First-principles data

1. hexagonal close-packed aluminium: DFT-LDA conventional cell volume (2 atoms) 31.77 Å³, volume per atom 15.88 Å³
2. MgZr<sub>4</sub>Cu (P4/mmm): DFT (PBEsol) conventional cell volume 123.2 Å³, number of formula units Z 1
3. ZnSnBi<sub>2</sub> (R3m): PET-OMat-S (machine-learned potential) volume of the unit cell (hexagonal axes, 12 atoms) 433.9 Å³
4. ordered In0.25Ga0.25Al0.5N (P-42m): DFT (PBEsol) unit cell volume 94.60 Å³, number of atoms in the cell 8, volume per atom 11.83 Å³
5. Cs<sub>5</sub>I<sub>4</sub>Br (Cmmm): HSE06 hybrid DFT unit cell volume (20 atoms) 1233 Å³, volume per atom 61.63 Å³
6. Hf<sub>3</sub>Te<sub>2</sub>Se (R32): DFT (PBEsol) (remark: doubtful) volume of the unit cell (hexagonal axes) 384.9 Å³, number of atoms in the cell 18
7. BaSrHgP<sub>2</sub> (Cmc2<sub>1</sub>): PBEsol+D3(BJ) unit cell volume 520.6 Å³, number of atoms in the cell 20
8. AlGaSTe<sub>2</sub> (Cc): MACE-MPA-0 (machine-learned potential) unit cell volume (20 atoms) 602.6 Å³
9. Rb<sub>2</sub>Co<sub>3</sub>Se<sub>4</sub> (Ibam): r2SCAN+rVV10 unit cell volume 902.9 Å³, number of atoms in the cell 36, volume per atom 25.08 Å³
10. SrLa<sub>3</sub>MgGaO<sub>8</sub> (Amm2): HSE06 hybrid DFT volume of the unit cell 374.9 Å³, number of atoms in the cell 28
11. W<sub>3</sub>Rh (Fm-3m): DFT-LDA volume of the conventional unit cell 241.6 Å³, number of formula units Z 4
12. YAg<sub>3</sub>B (Pm-3m): DFT-LDA unit cell volume (Z = 1) 83.85 Å³
13. In<sub>5</sub>Si (P2/m): DFT (PBEsol) unit cell volume 144.1 Å³, number of formula units Z 1, volume per atom 24.02 Å³
14. SrCo<sub>2</sub>Pb<sub>2</sub> (I4/mmm): SevenNet-0 (machine-learned potential) (remark: doubtful: it relaxed to a cell whose proportions differ from the given one's by over 8%) volume of the unit cell (10 atoms) 227.8 Å³, volume per atom 22.78 Å³
15. CsRbZn<sub>2</sub>I<sub>6</sub> (Cm): r2SCAN meta-GGA cell volume V (20 atoms) 894.2 Å³
16. HfZr<sub>3</sub>Se<sub>8</sub> (P-43m): DFT (PBEsol) conventional cell volume 278.0 Å³, number of formula units Z 1
17. Sc<sub>2</sub>Hf<sub>2</sub>N<sub>3</sub> (C2/m): DFT (PBEsol) unit cell volume (14 atoms) 181.6 Å³
18. Cs<sub>5</sub>Na<sub>3</sub>Te<sub>8</sub> (Cm): SG4 (remark: doubtful: the cells may differ in a second way, such as a distortion that only some of them made, so their differences needn't come from the stated change) unit-cell volume (32 atoms) 1285 Å³
19. CsBaH<sub>3</sub> (Pnma): r2SCAN meta-GGA cell volume V (20 atoms) 546.2 Å³
20. TaMo<sub>6</sub> (R-3m): PET-OMat-S (machine-learned potential) cell volume V (hexagonal axes, Z = 3) 337.9 Å³, volume per atom 16.09 Å³
21. TeS<sub>2</sub> (tellurium disulfide) (C2): r2SCAN+D4 unit cell volume 165.5 Å³, number of atoms in the cell 6, volume per atom 27.59 Å³
22. LuTaC2 (R-3m): r2SCAN+rVV10 volume of the conventional unit cell (hexagonal axes) 148.2 Å³, number of atoms in the cell 12
23. ZnReB<sub>4</sub>C<sub>16</sub>N<sub>16</sub> (P-3m1): r2SCAN+rVV10 unit cell volume 552.5 Å³, number of atoms in the cell 38
24. SnSiO<sub>4</sub> (P2<sub>1</sub>2<sub>1</sub>2): rigid-ion Morse (force field) unit cell volume 121.0 Å³, number of formula units Z 2
25. SrCaV<sub>2</sub>O<sub>7</sub> (C2): DFT (PBEsol) conventional cell volume 336.7 Å³, number of formula units Z 2
26. CsClF<sub>6</sub> (R-3m): PBEsol+D3(BJ) volume of the conventional unit cell (hexagonal axes) 409.1 Å³, number of formula units Z 3
27. Ti<sub>2</sub>SnO<sub>6</sub> (C222): RPBE unit cell volume (18 atoms) 391.6 Å³
28. AgPb2Cu2V3O12 (I41/acd): r2SCAN+U unit cell volume (160 atoms) 2069 Å³
29. V2W3Si3C (P63/mcm): r2SCAN meta-GGA cell volume V 228.6 Å³, number of formula units Z 2
30. Hg<sub>3</sub>I<sub>2</sub> (Fdd2): r2SCAN+D4 unit cell volume (Z = 8) 1507 Å³
31. half-Heusler MgAuSn: r2SCAN meta-GGA volume of the conventional unit cell (Z = 4) 267.0 Å³
32. ErOs (Pm-3m): r2SCAN meta-GGA unit cell volume (Z = 1) 37.80 Å³, volume per atom 18.90 Å³